{"compound": "Fm-3m Pd(100) on Pnma PtSi(011)", "method": "r2SCAN+rVV10", "separation work [J m-2]": 3.85, "minimum interfacial distance [angstrom]": 2.23, "junction contact potential [eV]": 0.132}
{"compound": "MgB7(010) on top of BaSnO3(110)", "method": "r2SCAN+rVV10", "separation work [J m-2]": 3.15, "minimum interfacial distance [angstrom]": 1.43, "interface dipole [eV]": -0.939}
{"compound": "tetragonal HfO2(101) on top of RbDyS2(0001)", "method": "r2SCAN+rVV10", "separation work [J m-2]": 0.210, "minimum interfacial distance [angstrom]": 3.01, "interface dipole [eV]": 0.632}
{"compound": "NbO2(100) on top of RbSmO2(0001)", "method": "r2SCAN+rVV10", "separation work [J m-2]": 0.35, "minimum interfacial distance [angstrom]": 3.06, "interface dipole [eV]": 2.05}
{"compound": "P42/nmc ZrO2(101) on P-6m2 GaSe(0001)", "method": "r2SCAN+rVV10", "separation work [J m-2]": 0.486, "minimum interfacial distance [angstrom]": 3.08, "interface dipole [eV]": 0.606}
{"compound": "SrGa4(101) on top of Al4CO4(010)", "method": "r2SCAN+rVV10", "remark": "this method failed a lab check: work of separation", "separation work [J m-2]": 0.96}
{"compound": "Cs2Se3(010) on top of NaCl(100)", "method": "r2SCAN+rVV10", "separation work [J m-2]": 0.252, "minimum interfacial distance [angstrom]": 3.15, "interface dipole [eV]": -0.971}
{"compound": "Sb2TeSe2(0001) on top of CuInSe2(101)", "method": "r2SCAN+rVV10", "separation work [J m-2]": 0.241, "minimum interfacial distance [angstrom]": 2.64}
{"compound": "F-43m CdS(100) on I-42d AgGaS2(101)", "method": "r2SCAN+rVV10", "separation work [J m-2]": 0.669, "minimum interfacial distance [angstrom]": 2.40, "interface dipole [eV]": -0.269}
{"compound": "Ir4Si5(001) on top of hexagonal GaN(10-10)", "method": "r2SCAN+rVV10", "remark": "this method failed a lab check: work of separation", "separation work [J m-2]": 2.87}
{"compound": "Bi(0001) on B-ended MoB2(0001) (rhombohedral MoB2 structure)", "method": "r2SCAN+rVV10", "ideal work of separation (W_sep) [J m-2]": 0.96, "work of adhesion Wad (at most 2γ_metal) [J m-2]": 0.62, "contact angle θ [deg]": 0, "interfacial distance [angstrom]": 2.55}
{"compound": "Pnma Co2Si(001) on Fm-3m ScS(100)", "method": "r2SCAN+rVV10", "separation work [J m-2]": 2.50, "minimum interfacial distance [angstrom]": 2.20, "junction contact potential [eV]": 2.05}